DFT results

| crystal | space group | method | result |
|---|---|---|---|
| Na3Ca2PaS6 | C2/m | DFT (r2SCAN) | electron density-of-states effective mass 21 mₑ; conduction band effective density of states Nc at 300 K 2.4e+21 per cm³; energy distance from the lowest conduction band to the next 0.14 eV; mh* 2.6 mₑ; density-of-states mass md* for holes 6.3 mₑ; Nv at 300 K 4e+20 per cm³ |
| strontium calcium fluoride Sr2CaF6 | Immm | DFT (r2SCAN) | electron density-of-states effective mass 0.54 mₑ; conduction band effective density of states Nc at 300 K 1e+19 per cm³; energy distance from the lowest conduction band to the next 1.23 eV; mh* 3.4 mₑ; density-of-states mass md* for holes 6.9 mₑ; Nv at 300 K 4.6e+20 per cm³ |
| lithium calcium manganese nitride Li4Ca3Mn2N6 | C2/m | DFT (r2SCAN) | electron density-of-states effective mass 2.7 mₑ; conduction band effective density of states Nc at 300 K 1.1e+20 per cm³; gap to the next-higher conduction band in the same spin channel 0.31 eV; mh* 5.2 mₑ; density-of-states mass md* for holes 8.9 mₑ; Nv at 300 K 6.7e+20 per cm³ |
| Sr3CaTi4O12 | C2 | DFT (r2SCAN) | electron density-of-states effective mass 1.6 mₑ; conduction band effective density of states Nc at 300 K 5e+19 per cm³; energy distance from the lowest conduction band to the next 0.02 eV; mh* 2.0 mₑ; density-of-states mass md* for holes 6.2 mₑ; Nv at 300 K 3.9e+20 per cm³ |
| Cs2(SH)Cl | P4/nmm | r²SCAN+rVV10 | electron density-of-states effective mass 0.59 mₑ; conduction band effective density of states Nc at 300 K 1.1e+19 per cm³; energy distance from the lowest conduction band to the next 0.27 eV; mh* 6.7 mₑ; density-of-states mass md* for holes 9.0 mₑ; Nv at 300 K 6.8e+20 per cm³ |
| LiSrTeI | R-3m | r²SCAN+rVV10 | electron density-of-states effective mass 1.5 mₑ; conduction band effective density of states Nc at 300 K 4.7e+19 per cm³; energy distance from the lowest conduction band to the next 0.12 eV; mh* 1.5 mₑ; density-of-states mass md* for holes 2.6 mₑ; Nv at 300 K 1.1e+20 per cm³ |
| TiFeRhAl | F-43m | DFT (r2SCAN) | electron density-of-states effective mass 5.5 mₑ; conduction band effective density of states Nc at 300 K 3.2e+20 per cm³; energy distance from the lowest conduction band to the next 0.00 eV; mh* 0.36 mₑ; density-of-states mass md* for holes 0.99 mₑ; Nv at 300 K 2.5e+19 per cm³ |
| thallium mercury uranium iodide Tl2Hg2UI6 | C2/m | r²SCAN+rVV10 | electron density-of-states effective mass 10 mₑ; conduction band effective density of states Nc at 300 K 8.2e+20 per cm³; gap to the next-higher conduction band in the same spin channel 0.02 eV; mh* 2.2 mₑ; density-of-states mass md* for holes 2.8 mₑ; Nv at 300 K 1.2e+20 per cm³ |
| zinc palladium oxide Zn2PdO4 | Imma | DFT (r2SCAN) | electron density-of-states effective mass 0.50 mₑ; conduction band effective density of states Nc at 300 K 8.8e+18 per cm³; energy distance from the lowest conduction band to the next 0.76 eV; mh* 1.5 mₑ; density-of-states mass md* for holes 1.9 mₑ; Nv at 300 K 6.4e+19 per cm³ |
| Bi2MgHfO6 | R3 | DFT (r2SCAN) | electron density-of-states effective mass 1.4 mₑ; conduction band effective density of states Nc at 300 K 4.2e+19 per cm³; energy distance from the lowest conduction band to the next 1.00 eV; mh* 3.2 mₑ; density-of-states mass md* for holes 13 mₑ; Nv at 300 K 1.2e+21 per cm³ |
| C5H5ClCuN2O3 | C2/c | r²SCAN+rVV10 | electron density-of-states effective mass 15 mₑ; conduction band effective density of states Nc at 300 K 1.4e+21 per cm³; gap to the next-higher conduction band in the same spin channel 0.00 eV; mh* 21 mₑ; density-of-states mass md* for holes 11 mₑ; Nv at 300 K 9.1e+20 per cm³ |
| C11H23N3OS2 | P-1 | r²SCAN+rVV10 | electron density-of-states effective mass 7.8 mₑ; conduction band effective density of states Nc at 300 K 5.4e+20 per cm³; energy distance from the lowest conduction band to the next 0.05 eV; density-of-states mass md* for holes 26 mₑ; Nv at 300 K 3.4e+21 per cm³; ΔE(VB1–VB2) 0.00 eV |
| ordered Hg0.25Cd0.75Se | Pmn21 | r²SCAN+rVV10 | electron density-of-states effective mass 0.069 mₑ; conduction band effective density of states Nc at 300 K 4.6e+17 per cm³; energy distance from the lowest conduction band to the next 1.39 eV; mh* 1.0 mₑ; density-of-states mass md* for holes 1.5 mₑ; Nv at 300 K 4.5e+19 per cm³ |
| cis-diamminedichloridoplatinum(II) | - | r²SCAN+rVV10 | electron density-of-states effective mass 2.5 mₑ; conduction band effective density of states Nc at 300 K 9.7e+19 per cm³; energy distance from the lowest conduction band to the next 0.14 eV; mh* 0.92 mₑ; density-of-states mass md* for holes 6.9 mₑ; Nv at 300 K 4.5e+20 per cm³ |
| rubidium cerium plutonium sulfide Rb4CePu3S8 | R-3m | r²SCAN+rVV10 | electron density-of-states effective mass 15 mₑ; conduction band effective density of states Nc at 300 K 1.5e+21 per cm³; gap to the next-higher conduction band in the same spin channel 0.00 eV; absolute energy difference between the majority- and minority-spin conduction band edges 0.77 eV; density-of-states mass md* for holes 13 mₑ; Nv at 300 K 1.2e+21 per cm³ |
| lead actinium magnesium oxide PbAc2MgO6 | P21/c | DFT (r2SCAN) | electron density-of-states effective mass 0.53 mₑ; conduction band effective density of states Nc at 300 K 9.8e+18 per cm³; energy distance from the lowest conduction band to the next 1.02 eV; mh* 1.5 mₑ; density-of-states mass md* for holes 1.4 mₑ; Nv at 300 K 4.2e+19 per cm³ |